DFT results

We ran SCAN on Ba2NBr (R-3m) (remark: doubtful: it includes the strain energy of another functional's geometry) and found that its E$_f$ is -1.52 eV/atom.